At the HSE06 level, calcite-type thulium borate shows an electronic permittivity of 3.07, a lowest optical vibration at Γ of 108 cm⁻¹ and a highest vibration at Γ, with the longitudinal shift of 1399 cm⁻¹.

At the r2SCAN+rVV10 level, AgGaSnSe4 (I-4, tetragonal) shows a bulk over shear modulus of 2.18, a longitudinal sound speed of 3.21 km/s, a transverse sound speed of 1.71 km/s, a mean sound speed of 1.91 km/s, a Debye temperature of 190 K and a minimum lattice thermal conductivity of 0.41 W/(m K).

At the r2SCAN level, Fe4Ga11Ge (P2/m, monoclinic) shows a shear modulus of 70 GPa and a Young's modulus of 175 GPa.

At the r2SCAN level, 6-MnP4 (P-1) shows a shear modulus of 126 GPa, a Young's modulus of 294 GPa, a Poisson ratio of 0.16, a density of 4.10 g/cm³, a hydrostatic bulk modulus of 144 GPa and a universal anisotropy index of 0.29. In the lab, it shows a density of 4.07 g/cm³ (triclinic 6-layer (6L), 298 K, X-ray density).